Simulation summary

| Formula | Space group | Theory | Remark | Result |
|---|---|---|---|---|
| B2 FeV | - | GGA-PBEsol | - | net magnetic moment 0.78 μB/formula unit |
| intermetallic Fe6Co4NiPd | C2/m, no. 12 | LDA | another spin order may be lower | total magnetic moment 22.98 μB/formula unit |
| ZrReNi2B2 (zirconium rhenium nickel boride) | Cmmm, no. 65 | r²SCAN | - | total spin moment per formula unit 0.00 μB |
| Sr4MgRe2O12 (strontium magnesium rhenium oxide) | R-3m, no. 166 | r²SCAN | - | total magnetic moment 0.00 μB per formula unit |
| Ga3O4 (gallium oxide) | C2/c, no. 15 | r²SCAN | - | net moment per formula unit 0.00 μB |
| BaO24Sr7Tc4Ti4 | Pmmm, no. 47 | r²SCAN | - | total magnetic moment 0.00 μB per formula unit |
| ZnMoF6 (zinc molybdenum fluoride) | R-3, no. 148 | PBEsol+SOC | - | total spin moment per formula unit 1.99 μB |
| Na2BeF4 | Fd-3m | r²SCAN | - | magnetic moment per formula unit 0.00 μB |